Simulation summary

Calculations on Ti2NpRb3O8 (space group #164) with DFT (r2SCAN) yield a first-neighbor distance r(Ti–O) of 1.69 Å, a first-neighbor distance r(Np–O) of 2.14 Å and a first-neighbor distance r(Rb–O) of 2.67 Å. Calculations on Cu2NaK3P2 (space group #6) with DFT (r2SCAN) yield a first-neighbor distance r(Cu–P) of 2.22 Å, a first-neighbor distance r(Na–P) of 3.07 Å, a first-neighbor distance r(K–P) of 3.22 Å, a smallest potassium–potassium separation d_min of 3.25 Å and a first-neighbor distance r(K–Na) of 3.26 Å.